Computed values

| Formula | Symmetry | Method | Remark | Result |
|---|---|---|---|---|
| rhombohedral YPt$_{3}$Ga$_{3}$ | R$\bar{3}$ | DFT-r2SCAN | - | permittivity at 633 nm (ε1) 4.5; permittivity at 633 nm (ε2) 25 |
| orthorhombic TiV$_{6}$W$_{5}$ | Immm | DFT-r2SCAN | - | shear modulus 63 GPa |
| CaMg4 | I4/m | DFT-r2SCAN | - | mean Bader basin volume (Ca) 17.1 Å³; mean Bader basin volume (Mg) 28.1 Å³ |
| monoclinic Ca$_{2}$ScZrO$_{6}$ | P2$_{1}$/c | DFT-r2SCAN | - | mean Bader charge (Ca) 1.60 e; mean Bader charge (Sc) 2.10 e; mean Bader charge (Zr) 2.63 e; mean Bader charge (O) -1.32 e |
| orthorhombic Ag$_{2}$FeF$_{5}$ | Immm | r2SCAN+U | - | mean field temperature 199 K; Curie Weiss temperature -205 K; magnon bandwidth 20 meV; fastest magnon speed 12 km/s |
| La8Ga7Si9 | P-6m2 | r2SCAN+rVV10, for the best-conducting or the mean polarisation | above a zero of ε1 at 2.28 eV that is too damped to count | energy of the lowest plasmon for the best-conducting or the mean polarisation 14.06 eV |
| tetragonal Rb$_{2}$CdSiTe$_{4}$ | I$\bar{4}$2m | r2SCAN+rVV10 | - | electrons per atom (filled shells, Rb 4p) 6.0; band centre from the valence band top (filled shells, Rb 4p) -10.92 eV; electrons per atom (filled shells, Cd 4d) 10; band centre from the valence band top (filled shells, Cd 4d) -7.99 eV; electrons per atom (filled shells, Si 3p) 2.5; electrons per atom (filled shells, Te 5s) 1.8 |
| KNdTe4 | P4/nbm | r2SCAN+rVV10 | - | energy of formation -1.14 eV/atom |